Computed values

* Mg3V2O8 (Cmce), O 1s core level: HSE binding energy from the valence band top 526.56 eV
* foordite SnNb2O6, O 1s core level, reference: IrO2, in space group 136: r²SCAN binding energy from the valence band top 529.09 eV, binding energy shift -0.91 eV, initial state part of the shift -1.94 eV, screening part of the shift 1.03 eV